Compound, Symmetry, Theory, "γ (r2SCAN, with SOC correction if any) [mJ/(mol K²)]"
epsilon-nickel nitride, -, r2SCAN with the coupling to phonons, 7.23
Ni₆MgPr₁₂, #204, r2SCAN with the coupling to phonons, 59.14